First-principles data

Al1 C1 Na1 [P4/nmm]; r²SCAN; net moment: 0.00 μB/formula unit
As1 Fe3 Ni3 P2 [Pm]; PBE (remark: another spin order may be lower); net moment: 3.60 μB/formula unit
Br6 Os1 Pb1 [C2/c]; r2SCAN+rVV10; net moment: 0.00 μB/formula unit
B4 Ca1 Ir4 [P42/n]; PBE; net moment: 0.00 μB/formula unit
Ni2 P1 Rh4 Sc2 [I4/mmm]; r²SCAN; net moment: 0.48 μB/formula unit
CaSiN2 [Pbca]; r²SCAN; net moment: 0.00 μB/formula unit
Br9 Cs3 Lu2 [P-3m1]; r2SCAN+rVV10; net moment: 0.00 μB/formula unit
Ba2 O6 Os1 Sc1 [Cmcm]; r²SCAN; net moment: 3.0 μB/formula unit
Cr1 Ga1 [Pm-3m]; LDA; net moment: 0.00 μB/formula unit
Mn1 Mo1 N1 [Pmn21]; r²SCAN; net moment: 0.00 μB/formula unit
Mo1 Ta4 [I4/mmm]; r²SCAN; net moment: 0.00 μB/formula unit
V2Mo2SSe7 [P3m1]; r2SCAN+rVV10 (remark: another spin order may be lower); net moment: 1.95 μB/formula unit
kyanite (Al2SiO5) [P-1]; r²SCAN; net moment: 0.00 μB/formula unit
Bi1 Hf2 K1 O6 [R3]; r²SCAN; net moment: 0.00 μB/formula unit
γ-NaAsSe2 [Pc]; r2SCAN+rVV10; net moment: 0.00 μB/formula unit
Bi1 Lu1 O6 Ra2 [Fm-3m]; HSE06; net moment: 0.00 μB/formula unit
bismuth oxytelluride [P-3m1]; r2SCAN+D4; net moment: 0.00 μB/formula unit
A15 Nb3Sn [Pm-3n]; revPBE+D3; net moment: 0.00 μB/formula unit
Co2 Ga1 Ta1 [Fm-3m]; r²SCAN; net moment: 2.0 μB/formula unit
B1 Fe6 Ga2 [Fm-3m]; r²SCAN; net moment: 14.62 μB/formula unit
I1 O1 V1 [Pmmn]; r2SCAN+rVV10; net moment: 0.00 μB/formula unit
Au1 Hf1 O5 Ti1 [Pmmn]; r2SCAN+U; net moment: 0.00 μB/formula unit
L21 Ni2NbAl; RPBE; net moment: 0.00 μB/formula unit
PrCoCH [P42/mmc]; r²SCAN (remark: 4f moments left out); net moment: 0.00 μB/formula unit